Computed values

Compound & Method & Result \\
\hline
C2/m HgCdO2(100) on R-3m Bi2Se3(0001) & r2SCAN+rVV10 with HSE06 band edges & valence band offset E$_{v}$(HgCdO$_{2}$) − E$_{v}$(Bi$_{2}$Se$_{3}$) -0.50 eV \\
Nb$_{2}$O$_{5}$(100) covered by AlSb(110) & r2SCAN+rVV10 with HSE06 band edges & valence band offset E$_{v}$(AlSb) − E$_{v}$(Nb$_{2}$O$_{5}$) 3.39 eV; conduction band offset E$_{c}$(AlSb) − E$_{c}$(Nb$_{2}$O$_{5}$) 0.83 eV \\
Ca$_{4}$Sb$_{2}$O(001) covered by Te(10-10) & r2SCAN+rVV10 with HSE06 band edges & valence band offset E$_{v}$(Te) − E$_{v}$(Ca$_{4}$Sb$_{2}$O) 0.05 eV; conduction band offset E$_{c}$(Te) − E$_{c}$(Ca$_{4}$Sb$_{2}$O) -0.90 eV \\
WSe$_{2}$(0001) covered by cubic GaN(111)A & r2SCAN+rVV10 with HSE06 band edges & valence band offset E$_{v}$(GaN) − E$_{v}$(WSe$_{2}$) -0.343 eV; conduction band offset E$_{c}$(GaN) − E$_{c}$(WSe$_{2}$) 1.24 eV \\
BaMg$_{2}$Sb$_{2}$(0001) covered by Sr$_{3}$P$_{2}$O$_{8}$(0001) & r2SCAN+rVV10 with HSE06 band edges & valence band offset E$_{v}$(Sr$_{3}$P$_{2}$O$_{8}$) − E$_{v}$(BaMg$_{2}$Sb$_{2}$) -3.55 eV; conduction band offset E$_{c}$(Sr$_{3}$P$_{2}$O$_{8}$) − E$_{c}$(BaMg$_{2}$Sb$_{2}$) 2.82 eV \\
Hf$_{2}$N$_{2}$S(0001) covered by K$_{3}$Sb(0001) & r2SCAN+rVV10 with HSE06 band edges & valence band offset E$_{v}$(K$_{3}$Sb) − E$_{v}$(Hf$_{2}$N$_{2}$S) 1.39 eV; conduction band offset E$_{c}$(K$_{3}$Sb) − E$_{c}$(Hf$_{2}$N$_{2}$S) 0.51 eV \\
6H SiC(10-10) on I4/mmm Ba2ZnN2(001) & r2SCAN+rVV10 with HSE06 band edges & valence band offset E$_{v}$(SiC) − E$_{v}$(Ba$_{2}$ZnN$_{2}$) -0.67 eV; conduction band offset E$_{c}$(SiC) − E$_{c}$(Ba$_{2}$ZnN$_{2}$) 1.06 eV \\
GeAsSe(001) covered by Lu$_{2}$O$_{3}$(100) & r2SCAN+rVV10 with HSE06 band edges & valence band offset E$_{v}$(Lu$_{2}$O$_{3}$) − E$_{v}$(GeAsSe) -2.66 eV; conduction band offset E$_{c}$(Lu$_{2}$O$_{3}$) − E$_{c}$(GeAsSe) 0.78 eV \\